DFT results

compound	symmetry	system	functional	remark	result
ordered Ag2In2.5Ga0.5	C2/m	-	r2SCAN meta-GGA	-	reflectance at 450 nm 81 %; reflectance at 550 nm 83 %; reflectance at 633 nm 83 %; reflectance at 650 nm 84 %
Cs2CoF6	Fm-3m	-	r2SCAN+U	-	elastic constant C11 28.1 GPa; elastic constant C12 14.9 GPa; elastic constant C44 7.7 GPa
CuV5O12	C2	-	r2SCAN meta-GGA	-	bulk modulus B 73 GPa
Ga2ZnTe2Se2	P1	-	r2SCAN and r2SCAN+rVV10	signs depend on the cell's orientation	63 component of the linear electro-optic tensor r 4.21 pm/V; 52 component of the linear electro-optic tensor r 4.20 pm/V; 41 component of the linear electro-optic tensor r 4.13 pm/V; 43 component of the linear electro-optic tensor r 1.27 pm/V; 32 component of the linear electro-optic tensor r 1.03 pm/V; 22 component of the linear electro-optic tensor r 0.97 pm/V
Zr2FeSrN4	Cmcm	-	HSE06 hybrid DFT	-	calculated electronic band gap 0.00 eV
TiNi5Sb	P4/mmm	-	r2SCAN meta-GGA	-	electronic density of states N(EF) with SO coupling 0.64 per eV per atom
CsZnBr3	C2/m	-	r2SCAN+rVV10	-	elastic constant C11 16.4 GPa; elastic constant C12 10.3 GPa; elastic constant C13 8.9 GPa; elastic constant C22 25.5 GPa; elastic constant C23 12.5 GPa; elastic constant C33 19.3 GPa
Sr2NbN3	C2/c	+2% biaxial strain in the (001) plane	SevenNet-0+D3(BJ) (machine-learned potential)	-	strain energy per atom 5.144 meV atom⁻¹; average in-plane stress (tensile positive) 2.292 GPa
non-crystalline Zr18.18Al18.18O63.64 (at.%)	-	point defect P_Al, avg. over sites	HSE06 hybrid DFT	this method failed its lab check; a learned potential made the glass; the carrier often lies away from the defect	(+1/+2) thermodynamic transition level above the valence band edge 4.28 eV; (+1/+2) thermodynamic transition level below the conduction band edge 0.99 eV; (0/+1) thermodynamic transition level above the valence band edge 2.97 eV; donor ionization energy (0/+1) 2.31 eV
MnPb4Se4Te	I-4	-	DFT (PBEsol)	-	magnetization M 0.50 Bohr magnetons per atom
Fr2RbCoF6	Immm	-	r2SCAN+U shifted to the HSE06 gap	-	refractive index extrapolated to infinite wavelength 1.57; optical dielectric constant 2.46; index of refraction n for 589 nm light 1.58; Vd 51; direct optical absorption onset E_onset at 1 μm⁻¹ 4.24 eV; calculated absorption edge offset above Eg 0.18 eV
V4YLa3O16	C222	-	r2SCAN meta-GGA	-	electron–LO-phonon coupling constant αe 3.05; Eb (electron polaron) 189 meV; polaron-renormalized electron effective mass 2.4 m₀; mean energy of the longitudinal polar phonons 59 meV